Q: What does r2SCAN+U give for SrMnFe₄O₈ (space group P3̄1m, trigonal)?
A: The unit cell volume (Z = 1) is 178.8 Å³.

Task: estimate the GGA-PBE result for Sc₂CaSnO₆ (space group R3, rhombohedral).
Answer: unit cell volume (hexagonal axes) 384.5 Å³ and number of atoms in the cell 30

Q: What does Stillinger-Weber (force field) give for CdZnS₂ (space group P3m1, trigonal)?
A: The unit cell volume is 265.8 Å³ and the number of formula units Z is 3.

Q: What does r²SCAN give for SbAlF₆ (space group R3̄, rhombohedral)?
A: The unit cell volume (hexagonal axes, 24 atoms) is 324.9 Å³.

Q: What does rev-vdW-DF2 give for ZrBr₂I₂ (space group C2/c, monoclinic)?
A: The unit cell volume (20 atoms) is 727.2 Å³.

Q: What does GGA-PBEsol give for Zr₄V₄SnGe₃ (space group I4mm, tetragonal)?
A: The unit cell volume is 410.4 Å³ and the number of formula units Z is 2.

Q: What does GGA-PBEsol give for CdSnS2 (space group P63mc)?
A: The unit cell volume is 203.4 Å³ and the number of formula units Z is 2.

Task: estimate the SevenNet-0 (machine-learned potential) result for Ga2InAl2N5 (space group Cm).
Answer: unit cell volume 194.8 Å³, number of formula units Z 2 and volume per atom 9.739 Å³